First-principles data

rhombohedral indium telluride In3Te in R-3m, (11-20) face, 6.2 Å thick film
functional: DFT-PBEsol
workfunction: 4.0 eV

La5P4As, (001) film, about 11 Å thick ({110} on the underlying cubic axes), with Sc for the outermost La
functional: DFT-HSE06
workfunction: 4.5 eV

orthorhombic intermetallic NaCdBi in Pnma, (100) face
functional: DFT-r2SCAN
workfunction: 2.9 eV

orthorhombic intermetallic BaAl3 in Cmcm, (131) face
functional: DFT-r2SCAN
workfunction: 3.5 eV

orthorhombic intermetallic LaCo4Al in Cmmm, (100) face
functional: DFT-r2SCAN
workfunction: 3.6 eV

HfWTi2O8 in Cmmm, (010) surface, 10.0 Å film
functional: DFT-HSE06
workfunction: 4.0 eV

orthorhombic intermetallic TiMo3 in Cmmm, (010) face, 6.7 Å thick film
functional: DFT-HSE06
workfunction: 4.7 eV

monoclinic titanium copper silicide Ti4CuSi4 in C2/m, (010) face, 3.6 Å thick film
functional: DFT-HSE06
workfunction: 4.0 eV

TbAgGa2 in Pnma, (101) surface
functional: DFT-r2SCAN
workfunction: 3.6 eV

orthorhombic intermetallic AuAl in Pnma, (210) face
functional: DFT (LDA)
workfunction: 4.8 eV

trigonal bismuth tin telluride BiSn3Te2 in P-3m1, (10-12) face
functional: r2SCAN+rVV10
workfunction: 4.2 eV

orthorhombic intermetallic Mg2Ag3In in Cmmm, (010) face, 6.9 Å thick film
functional: DFT-r2SCAN
workfunction: 4.2 eV

TaNb2Mo5 in I4/mmm, (100) surface, 4.5 Å film
functional: rMS-RPBEl
workfunction: 4.3 eV

monoclinic PtAgTeO6 in C2/c, (110) face, PtO (out of PtTeO2) termination above half a layer of O, half a layer of O, TeO (out of PtTeO2) and O
functional: DFT-r2SCAN
workfunction: 6.3 eV

tetragonal intermetallic U2Co2Al in P4/mbm, (110) face, half a layer of Co termination above U2Co2
functional: DFT-r2SCAN
workfunction: 4.0 eV

monoclinic GaCu2Se2S in Cc, (001) face, Cu termination above CuGa
functional: DFT-r2SCAN
workfunction: 5.1 eV